Crystal	Space group	Functional	Result
monoclinic C6N2Se2S2Cl2	P2_1/c, No. 14	r2SCAN+rVV10	elastic stiffness constant C44 7.6 GPa; elastic stiffness constant C55 5.7 GPa; elastic stiffness constant C66 20.4 GPa; elastic stiffness constant C15 1.8 GPa; elastic stiffness constant C25 1.4 GPa; elastic stiffness constant C35 -2.9 GPa
monoclinic CuBiBaTe3	P2_1/m, No. 11	r2SCAN+rVV10	elastic stiffness constant C11 47.6 GPa; elastic stiffness constant C12 29.7 GPa; elastic stiffness constant C13 23.7 GPa; elastic stiffness constant C22 76.8 GPa; elastic stiffness constant C23 15.4 GPa; elastic stiffness constant C33 61.8 GPa